Calculated properties

cubic ScZr4Ti3Fe16 in P-43m, No. 215 by r2SCAN -> largest atomic moment 2.52 μB, magnetisation 0.93 T, size of the spin polarisation at Fermi level 2 %
Li6Nb4Mn5H30 in C2/m by r2SCAN (remark: the magnetic order is undecided) -> largest atomic moment 0.18 μB, magnetisation 0.04 T, size of the spin polarisation at Fermi level 99 %, lead of parallel spins over the best other order 0.0 meV per magnetic atom
orthorhombic Co2MnO5(OH) in Pmn2_1, No. 31 by r2SCAN (remark: the magnetic order is undecided) -> largest atomic moment 2.38 μB, magnetisation 0.00 T, lead of parallel spins over the best other order -15 meV per magnetic atom
tetragonal MnCoGa in I-4m2, No. 119 by r2SCAN -> largest atomic moment 3.47 μB, magnetisation 0.00 T, size of the spin polarisation at Fermi level 0.00 %, lead of parallel spins over the best other order -185.1 meV per magnetic atom